DFT results

## Th₃Ge₂ (P4/mbm)
r²SCAN results
unit cell volume: 266.2 Å³
number of atoms in the cell: 10

## alpha-zinc phosphide
RPBE results
unit cell volume (Z = 8): 781.2 Å³

## Pt5Ge2Si3 (P4/mmm)
GGA-PBEsol results
unit cell volume (10 atoms): 149.5 Å³

## Ru2CoCuAl2 (P4/mmm)
r2SCAN+rVV10 results
cell volume V: 74.11 Å³
number of formula units Z: 1

## LaPd2GeSi (I4mm)
SevenNet-l3i5 (machine-learned potential) results
unit-cell volume (10 atoms): 191.8 Å³

## AuMgRbS₂ (Cmme)
r²SCAN results
conventional cell volume (20 atoms): 516.8 Å³
volume per atom: 25.84 Å³

## TaNaSe₃ (Cmc2₁)
r²SCAN results
unit cell volume: 550.4 Å³
number of formula units Z: 4

## PbGe5Si2 (Pmm2)
GFN1-xTB (tight binding) results
volume of the unit cell (Z = 1): 204.9 Å³

## RhCu3 (Cmmm)
PET-OMat-S (machine-learned potential) results
unit cell volume (8 atoms): 100.2 Å³

## W₂K₃N₅ (I4₁)
r²SCAN results
unit-cell volume: 1564 Å³
number of formula units Z: 8
volume per atom: 19.55 Å³

## Zn₂PS₄ (I4̄2m)
r2SCAN+D3(BJ)-ATM results
unit cell volume (Z = 2): 281.8 Å³

## scandium(III) selenide (Immm)
PET-OMAD-S (machine-learned potential) results
conventional cell volume (Z = 2): 235.0 Å³